DFT-r2SCAN run on CdBe2S3 in Cmc21, No. 36 finished: magnetic moment = 0.00 μB/formula unit
r2SCAN0 run on Ba26MgO27 in R3m, No. 160 finished: total spin moment = 0.00 μB per formula unit
DFT-r2SCAN run on TlGe3VO9 in P-6c2, No. 188 finished: magnetic moment = 0.00 μB/formula unit
DFT-r2SCAN run on BaCoF6 in R-3m, No. 166 (remark: other calculations of this phase find no net moment) finished: net magnetic moment = 5.00 μB/formula unit
PBE+U run on Li2MnOF3 in C2/m, No. 12 finished: net moment = 4.00 μB/formula unit
HSEsol run on Cs3NaAu2Bi2 in C2/m finished: total spin moment = 0.00 μB per formula unit
PBEsol+SOC run on Mn2Rh2BiSb in P-4m2, No. 115 (remark: another spin order may be lower) finished: net magnetic moment = 7.03 μB per formula unit
r2SCAN+U run on lithium tetrafluoronickelate(II) in Imma, No. 74 finished: net magnetic moment = 0.00 μB/formula unit
DFT-r2SCAN run on PuOs2Si2 in I4/mmm, No. 139 finished: magnetic moment per formula unit = 5.38 μB
optB86b-vdW run on GaGeSe in P-3m1, No. 164 finished: net magnetic moment = 0.00 μB per formula unit
r2SCAN+rVV10 run on Rb3SbSe4 in Pnma, No. 62 finished: total spin moment = 0.00 μB/formula unit
r2SCAN+rVV10 run on TlLaOSe in P21/m, No. 11 finished: net magnetic moment = 0.00 μB per formula unit
r2SCAN+rVV10 run on CdSiTe3 in C2/m, No. 12 finished: magnetic moment per formula unit = 0.00 μB
TASK run on Eu2Mg2SiGe in Pmc21, No. 26 (remark: another spin order may be lower) finished: net magnetic moment = 14.00 μB/formula unit
DFT-r2SCAN run on Ir2TeO6 in P42/mnm, No. 136 finished: total spin moment = 0.00 μB/formula unit
r2SCAN+U run on CsTlV2F6 in P-6m2 finished: total spin moment = 0.00 μB per formula unit
DFT-r2SCAN run on La5Si2 in C2/c, No. 15 finished: net magnetic moment = 1.8 μB/formula unit
PBE0 run on CsRb2IrO4 in I-4m2, No. 119 (remark: another spin order may be lower) finished: net moment per formula unit = 2.0 μB
DFT-PBE run on wurtzite-stannite Cu2ZnGeS4 in Pmn21 finished: total spin moment per formula unit = 0.00 μB
r2SCAN+rVV10 run on Ca4Sb3 in I-43d, No. 220 finished: net moment per formula unit = 0.00 μB
DFT-HSE06 run on ZnO in P63mc finished: magnetic moment = 0.00 μB per formula unit
DFT-r2SCAN run on Gd2Co2GeC in Immm, No. 71 (remark: the magnetic order is undecided) finished: total spin moment = 0.00 μB per formula unit
DFT-r2SCAN run on TaVAu6 in Cmmm, No. 65 (remark: another spin order may be lower) finished: net moment = 2.24 μB per formula unit
TASK run on MoIn2SbO8 in Cmmm (remark: other calculations of this phase find no net moment) finished: net moment = 1.00 μB per formula unit
r2SCAN-L run on NaLi2MoO4 in P-421m (remark: another spin order may be lower) finished: total spin moment = 0.79 μB/formula unit
r2SCAN+U+rVV10 run on VOI in Pmmn, No. 59 finished: total spin moment = 0.00 μB per formula unit
LDA+U run on Gd6Ga2CO in Fm-3m, No. 225 (remark: another spin order may be lower) finished: total magnetic moment = 43.07 μB per formula unit
DFT-r2SCAN run on Ca4MnN4 in P-1, No. 2 finished: magnetic moment = 0.00 μB/formula unit
DFT-PBEsol run on Ta4CrC5 in R-3m, No. 166 (remark: doubtful; another spin order may be lower) finished: magnetic moment per formula unit = 1.70 μB
DFT-r2SCAN run on In5As4P in I-4, No. 82 finished: total magnetic moment per formula unit = 0.00 μB
DFT-r2SCAN run on LaRu2SiN in Cmcm, No. 63 finished: magnetic moment per formula unit = 0.00 μB
DFT-r2SCAN run on SrNiUSe3 in Cmcm, No. 63 finished: net moment = 2.00 μB/formula unit